Calculations on the cesium potassium neptunium oxide CsK2NpO4 (C2/m, monoclinic) with r²SCAN shifted to the HSE06 gap yield a lowest photon energy with direct absorption coefficient α_dir ≥ 1 μm⁻¹ of 3.11 eV, a theoretical optical absorption onset relative to E_g of 0.32 eV, a lowest photon energy with direct absorption coefficient α_dir ≥ 10 μm⁻¹ of 3.15 eV, an absorption coefficient at 589 nm from direct transitions of 0.00 per μm and a maximum theoretical PV efficiency for a 0.5-micrometer-thick absorber (direct absorption only) of 3.0 %.
Calculations on Sc3Zn2Ga (P-3m1) (+1.6% biaxial strain in the (0001) plane) with r2SCAN meta-GGA yield an electronic DOS in a window of about ±0.2 eV centered on the Fermi energy of 0.690 states/eV per atom, an elastic strain energy of 5.973 meV/atom and an average in-plane normal stress (+ tensile, − compressive) of 3.175 GPa.
With HSE06 hybrid DFT, we obtain for Ca(AsF6)2 (P-4m2, tetragonal) an electronic part of the relative permittivity (ε_el) of 1.90, a refractive index n of 1.38, a birefringence magnitude of 0.002, an electronic zero-frequency reflectivity R(0) of 0.025 and an electronic contribution to the polarizability of 11.4 Å³ per formula unit.
Calculations on the point defect Zn(Ga) in lithium silver gallium oxide LiAgGa2O4 (P-3m1, trigonal) with the study of a defect in DD-RSH-CAM (on r²SCAN's structures) yield an E_C − E_D (DD-RSH-CAM) of 3.74 eV, a DD-RSH-CAM acceptor ionisation energy of the defect, measured from the valence band edge of 0.47 eV and a deepest defect level from the nearest band edge (DD-RSH-CAM) of 0.47 eV.